Computed values

strontium nitrate (space group Pa-3) was studied in derived from HSE06, and from the study of self-trapping (r²SCAN, with the carrier's self-interaction removed), with any spin-orbit correction, where its calculated band gap, with any spin-orbit shift, less the depth of the self-trapped electron's level equals 2.20 eV.
Within PBEsol, with the gap widened to HSE06's, B3 beryllium sulphide is found to have an electronic permittivity with the gap widened to HSE06's of 4.9 and a static permittivity with the gap widened to HSE06's of 6.6.